DFT results

compound, space group, method, result
Ru2GeSi, P4/mmm, DFT-r2SCAN, magnitude of the Ge quadrupole coupling constant 3.63 MHz; highest pure quadrupole resonance frequency of germanium 0.606 MHz; principal component of the electric field gradient at the silicon site -0.34 ×10²¹ V/m²; η of the EFG at Si 0.00
Ni2GaAl4, #166, DFT-r2SCAN, magnitude of the Ga quadrupole coupling constant 64.2 MHz; highest pure quadrupole resonance frequency of gallium 32.1 MHz
Mg2Ir5ZnB2, #127, DFT-r2SCAN, magnitude of the Zn quadrupole coupling constant 3.79 MHz; highest pure quadrupole resonance frequency of zinc 1.14 MHz; principal component of the electric field gradient at the boron site 0.44 ×10²¹ V/m²; magnitude of the B quadrupole coupling constant 0.435 MHz; highest pure quadrupole resonance frequency of boron 0.219 MHz
LiBa2N, #137, r2SCAN+rVV10, magnitude of the N quadrupole coupling constant 0.418 MHz; highest pure quadrupole resonance frequency of nitrogen 0.331 MHz
Sc2Pt4GaSi3, #115, DFT-r2SCAN, magnitude of the Ga quadrupole coupling constant 13.6 MHz; highest pure quadrupole resonance frequency of gallium 6.81 MHz
MgRh6Zn, #12, DFT-r2SCAN, magnitude of the Zn quadrupole coupling constant 1.59 MHz; highest pure quadrupole resonance frequency of zinc 0.470 MHz
C4H14Cl2N2OV, C2/c, r2SCAN+rVV10, magnitude of the V quadrupole coupling constant 8.66 MHz; highest pure quadrupole resonance frequency of vanadium 1.81 MHz; principal component of the electric field gradient at the oxygen site -1.68 ×10²¹ V/m²; η of the EFG at O 0.92; magnitude of the O quadrupole coupling constant 1.04 MHz; highest pure quadrupole resonance frequency of oxygen 0.279 MHz
Th4GeAsS2, P2/m, r2SCAN+rVV10, magnitude of the As quadrupole coupling constant 6.30 MHz; highest pure quadrupole resonance frequency of arsenic 3.44 MHz
CrNbI6, Cm, r2SCAN+U+rVV10, magnitude of the Nb quadrupole coupling constant 78.7 MHz; highest pure quadrupole resonance frequency of niobium 13.0 MHz
niobium(V) oxychloride, #136, r2SCAN+rVV10, magnitude of the O quadrupole coupling constant 0.412 MHz; highest pure quadrupole resonance frequency of oxygen 0.119 MHz
BaPdPtAl2, #129, DFT-r2SCAN, magnitude of the Pd quadrupole coupling constant 184 MHz; highest pure quadrupole resonance frequency of palladium 55.2 MHz
La2I3Cl3, #174, r2SCAN+rVV10, magnitude of the Cl quadrupole coupling constant 11.9 MHz; highest pure quadrupole resonance frequency of chlorine 6.00 MHz
Ca2MnPt3Ge4, P-4m2, DFT-r2SCAN, magnitude of the Mn quadrupole coupling constant 12.4 MHz; highest pure quadrupole resonance frequency of manganese 3.71 MHz
Mg2TiIr5Si2, #127, DFT-r2SCAN, magnitude of the Ti quadrupole coupling constant 14.9 MHz; highest pure quadrupole resonance frequency of titanium 3.19 MHz; principal component of the electric field gradient at the silicon site -2.05 ×10²¹ V/m²
Ba2Pd3ZnGe4, #115, DFT-r2SCAN, magnitude of the Zn quadrupole coupling constant 0.685 MHz; highest pure quadrupole resonance frequency of zinc 0.206 MHz
strontium aluminate, #40, DFT-r2SCAN, magnitude of the Al quadrupole coupling constant 2.43 MHz; highest pure quadrupole resonance frequency of aluminum 0.695 MHz